Computed values

## BaF6Sn2 in C2/c, No. 15
r2SCAN results
dNN(Sn–F): 2.07 Å
dNN(Ba–F): 2.65 Å

## Sr6AuN in C2/m
r²SCAN+rVV10 results
total ms (with SOC): 0.39 μB per formula unit